Q: What does r2SCAN+rVV10 give for SrHfAs2 (No. 160)?
A: The field gradient Vzz (Sr) is -6.29 ×10²¹ V/m², the field gradient's asymmetry (Sr) is 0.00, the quadrupole coupling size (Sr) is 46.4 MHz, the highest NQR line (Sr) is 7.73 MHz, the field gradient Vzz (Hf) is -6.55 ×10²¹ V/m² and the field gradient's asymmetry (Hf) is 0.00.

Task: estimate the PET-MAD-S 1.6 (machine-learned potential) result for Au2PtIn (I4/mmm) (remark: without LO-TO splitting).
Answer: highest zone-center phonon 145 cm⁻¹